Simulation summary

formula & space group & system & theory & result \\
\hline
MnAl10 & Fd-3m & (111) surface, ending in 3 Al over 3 Al and 6 Al & r²SCAN & vacuum work function 4.3 eV \\
MgBiTeO₆ & P3̄1c & - & HSE06 + spin-orbit coupling & intrinsic Seebeck coefficient at room temperature with DOS scattering 2 uV/K; intrinsic Seebeck coefficient at 600 K with DOS scattering 8 uV/K; intrinsic Seebeck coefficient at 900 K with DOS scattering 19 uV/K \\
Ba₆PN₂ & C2/m & - & r2SCAN+rVV10 & atomization energy per atom 3.66 eV atom⁻¹; density 4.15 g/cm³ \\
CdBa₂ & I4/mmm & - & r2SCAN+rVV10 & energy barrier for interlayer sliding 7.40 meV/Å^2; interlayer sliding barrier (at the harder gap if there are two) 7.40 meV/Å^2 \\